{"compound": "MnPtAsO6", "space_group": "P-31c", "method": "r²SCAN+rVV10", "largest atomic moment [μB]": 3.36, "magnetisation [T]": 0.51, "lead of parallel spins over the best other order [meV per magnetic atom]": 1}
{"compound": "Mn3Fe4Co8Ga", "space_group": "Pm-3m", "method": "DFT-r2SCAN", "largest atomic moment [μB]": 3.21, "magnetisation [T]": 2.07, "size of the spin polarisation at Fermi level [%]": 17, "lead of parallel spins over the best other order [meV per magnetic atom]": 116}
{"compound": "PbVTeO6", "space_group": "P-31c", "method": "r²SCAN+U", "largest atomic moment [μB]": 0.81, "magnetisation [T]": 0.00, "lead of parallel spins over the best other order [meV per magnetic atom]": -5}
{"compound": "Sc₁₅CoGe₃₂", "space_group": "Cm, no. 8", "method": "DFT-r2SCAN", "largest atomic moment [μB]": 1.62, "magnetisation [T]": 0.00, "size of the spin polarisation at Fermi level [%]": 0.00, "lead of parallel spins over the best other order [meV per magnetic atom]": -12}
{"compound": "CuMgMnPtSe4", "space_group": "P-3m1", "method": "r²SCAN+rVV10", "remark": "the magnetic order is undecided", "largest atomic moment [μB]": 4.38, "magnetisation [T]": 0.00, "size of the spin polarisation at Fermi level [%]": 0.00, "lead of parallel spins over the best other order [meV per magnetic atom]": -149}
{"compound": "LaVMn2", "space_group": "P2/c", "method": "DFT-r2SCAN", "largest atomic moment [μB]": 3.80, "magnetisation [T]": 0.04, "size of the spin polarisation at Fermi level [%]": 23}
{"compound": "FeGeTe₃", "space_group": "Cmc2₁, no. 36", "method": "r²SCAN+rVV10", "largest atomic moment [μB]": 2.34, "magnetisation [T]": 0.00, "size of the spin polarisation at Fermi level [%]": 0.00, "lead of parallel spins over the best other order [meV per magnetic atom]": -32}
{"compound": "C15 PrFe₂", "space_group": "Fd3̄m, no. 227", "method": "DFT-r2SCAN", "remark": "4f moments left out", "largest atomic moment [μB]": 2.68, "magnetisation [T]": 0.89, "size of the spin polarisation at Fermi level [%]": 70, "lead of parallel spins over the best other order [meV per magnetic atom]": 45}
{"compound": "YPtTiTe₅", "space_group": "P3̄m1, no. 164", "method": "r²SCAN+rVV10", "remark": "the magnetic order is undecided", "largest atomic moment [μB]": 0.20, "magnetisation [T]": 0.00, "size of the spin polarisation at Fermi level [%]": 17, "lead of parallel spins over the best other order [meV per magnetic atom]": 0.0}
{"compound": "LaTaCuSi", "space_group": "C2/m, no. 12", "method": "DFT-r2SCAN", "remark": "the magnetic order is undecided", "largest atomic moment [μB]": 0.05, "magnetisation [T]": 0.01, "size of the spin polarisation at Fermi level [%]": 3}
{"compound": "FeN", "space_group": "P6₃/mmc, no. 194", "method": "DFT-r2SCAN", "largest atomic moment [μB]": 3.35, "magnetisation [T]": 0.00, "size of the spin polarisation at Fermi level [%]": 0.00, "lead of parallel spins over the best other order [meV per magnetic atom]": -183.5}
{"compound": "LaBiFe₂O₆", "space_group": "R3, no. 146", "method": "DFT-HSE06", "largest atomic moment [μB]": 3.98, "magnetisation [T]": 0.00, "lead of parallel spins over the best other order [meV per magnetic atom]": -211}
{"compound": "Pr₂Cu₂O₅", "space_group": "Pbam, no. 55", "method": "r²SCAN+U", "remark": "4f moments left out", "largest atomic moment [μB]": 0.60, "magnetisation [T]": 0.00, "lead of parallel spins over the best other order [meV per magnetic atom]": -130}
{"compound": "W2Cr3Ga", "space_group": "P-3m1", "method": "revTPSS", "largest atomic moment [μB]": 1.23, "magnetisation [T]": 0.42, "size of the spin polarisation at Fermi level [%]": 7, "lead of parallel spins over the best other order [meV per magnetic atom]": 52}
{"compound": "CoAgGe", "space_group": "Pnma, no. 62", "method": "DFT-r2SCAN", "remark": "the magnetic order is undecided", "largest atomic moment [μB]": 0.33, "magnetisation [T]": 0.00, "size of the spin polarisation at Fermi level [%]": 0.00, "lead of parallel spins over the best other order [meV per magnetic atom]": -1}
{"compound": "Cd3MnTe4", "space_group": "Pmm2", "method": "DFT-HSE06", "largest atomic moment [μB]": 4.52, "magnetisation [T]": 0.00}
{"compound": "Sc₂CoGa", "space_group": "Amm2, no. 38", "method": "DFT-r2SCAN", "remark": "the magnetic order is undecided", "largest atomic moment [μB]": 1.38, "magnetisation [T]": 0.11, "size of the spin polarisation at Fermi level [%]": 23, "lead of parallel spins over the best other order [meV per magnetic atom]": 2}
{"compound": "zeta-Mn₂N", "method": "DFT-r2SCAN", "largest atomic moment [μB]": 3.20, "magnetisation [T]": 0.00, "size of the spin polarisation at Fermi level [%]": 0.00, "lead of parallel spins over the best other order [meV per magnetic atom]": -184, "measured": "ordered moment 1.6 μB (orthorhombic, for Mn, 120 K)"}
{"compound": "Ba₃Ti₃O₈", "space_group": "C2/m, no. 12", "method": "DFT-HSE06", "largest atomic moment [μB]": 0.65, "magnetisation [T]": 0.00, "lead of parallel spins over the best other order [meV per magnetic atom]": -33}
{"compound": "TiMnH", "space_group": "P4/nmm", "method": "DFT-r2SCAN", "largest atomic moment [μB]": 3.42, "magnetisation [T]": 0.00, "size of the spin polarisation at Fermi level [%]": 0.00, "lead of parallel spins over the best other order [meV per magnetic atom]": -209}
{"compound": "Mn2Ga6P", "space_group": "P4/mmm", "method": "DFT-r2SCAN", "largest atomic moment [μB]": 1.65, "magnetisation [T]": 0.00, "size of the spin polarisation at Fermi level [%]": 0.00, "lead of parallel spins over the best other order [meV per magnetic atom]": -79}
{"compound": "Tc₆CoIr₃", "space_group": "P2₁/m, no. 11", "method": "DFT-r2SCAN", "largest atomic moment [μB]": 1.47, "lead of parallel spins over the best other order [meV per magnetic atom]": -67}
{"compound": "Ti₂RuSi", "space_group": "P31m, no. 157", "method": "DFT-r2SCAN", "remark": "the magnetic order is undecided", "largest atomic moment [μB]": 0.15, "magnetisation [T]": 0.00, "size of the spin polarisation at Fermi level [%]": 3, "lead of parallel spins over the best other order [meV per magnetic atom]": 0.0}
{"compound": "BaMn2Cr2F12", "space_group": "P-4m2", "method": "DFT-r2SCAN", "largest atomic moment [μB]": 4.11, "magnetisation [T]": 0.72, "lead of parallel spins over the best other order [meV per magnetic atom]": 2.5}